* W₃Ge₂Si₄ [C2/m, monoclinic]: PET-MAD-S 1.6 (machine-learned potential) unit-cell volume 250.3 Å³, number of atoms in the cell 18
* α-MnAs [P63/mmc]: optB88-vdW volume of the unit cell 63.96 Å³, number of atoms in the cell 4
* MgCd₂STe₂ [Immm, orthorhombic]: DFT (LDA) cell volume 284.6 Å³, number of atoms in the cell 12
* SiGe [P4₃22, tetragonal]: WC volume of the conventional unit cell 174.1 Å³, number of formula units Z 4, volume per atom 21.77 Å³
* ZnSO4 [Pnma]: DFT (PBEsol) (remark: doubtful: the cell may not be fully relaxed) unit cell volume (Z = 4) 274.5 Å³
* pyrite-type OsSe₂: DFT (PBEsol) unit-cell volume (Z = 4) 209.9 Å³
* Cr₃Si₄As₂ [C222, orthorhombic]: DFT (PBEsol) conventional cell volume 228.1 Å³, number of formula units Z 2
* ScVO₄ [Cmcm, orthorhombic]: PET-MAD-S 1.6+D3(BJ) (machine-learned potential) conventional cell volume (Z = 4) 310.0 Å³, volume per atom 12.92 Å³
* CsGdS₂ [P6₃/mmc, hexagonal]: DFT (r2SCAN) cell volume V 238.3 Å³, number of atoms in the cell 8
* TaIr₇ [P4/mmm, tetragonal]: DFT (r2SCAN) cell volume V 116.3 Å³, number of formula units Z 1
* orthorhombic Ba₂SiO₄ [Pnma, orthorhombic]: DFT (r2SCAN) unit cell volume 447.7 Å³, number of atoms in the cell 28, volume per atom 15.99 Å³
* TaIrPtNi [Pmmm]: MACE-MPA-0 (machine-learned potential) cell volume (4 atoms) 58.06 Å³
* CuAuHgSiSe₄ [I-4, tetragonal]: DFT (LDA) volume of the unit cell (Z = 2) 365.4 Å³
* HfSi [F-43m, cubic]: MACE-MPA-0 (machine-learned potential) unit cell volume 224.6 Å³, number of formula units Z 4, volume per atom 28.08 Å³
* Ti₄SbN₂S [P-6m2, hexagonal]: hybrid DFT (HSE06) unit cell volume (Z = 1) 104.5 Å³
* GaAl₅P₅Sb [P3m1, trigonal]: DFT (r2SCAN) cell volume 261.3 Å³, number of atoms in the cell 12, volume per atom 21.78 Å³
* Sr₈Au₃In₄N₅ [Immm, orthorhombic]: DFT (r2SCAN) unit cell volume 949.2 Å³, number of atoms in the cell 40
* marcasite-type RuSb₂: DFT (PBE) unit-cell volume 131.1 Å³, number of atoms in the cell 6
* ZnCl₂ [R-3m, rhombohedral]: rev-vdW-DF2 volume of the conventional unit cell (hexagonal axes) 191.1 Å³, number of atoms in the cell 9, volume per atom 21.24 Å³
* SnGeS₃ [P-31m, trigonal]: rVV10 unit cell volume 236.8 Å³, number of formula units Z 2
* Cs₅Co₂O₆(O₂) [C2/m, monoclinic]: r²SCAN+U volume of the conventional unit cell 691.8 Å³, number of formula units Z 2
* HfZrSe₂Te₂ [P-3m1, trigonal]: rev-vdW-DF2 volume of the unit cell 330.7 Å³, number of formula units Z 2
* AgAl [Amm2, orthorhombic]: hybrid DFT (HSE06) unit cell volume (Z = 6) 217.1 Å³
* BaCuSi [P-6m2, hexagonal]: SG4 unit cell volume (Z = 1) 72.32 Å³